DFT results

r2SCAN+rVV10 run on tetragonal CaAlAs (P4/nmm, no. 129) finished: conventional cell volume (6 atoms) = 148.6 Å³
r2SCAN+D3(BJ)-ATM run on rhombohedral YAgSSe (R-3m, no. 166) finished: conventional cell volume (hexagonal axes) = 552.6 Å³, number of atoms in the cell = 24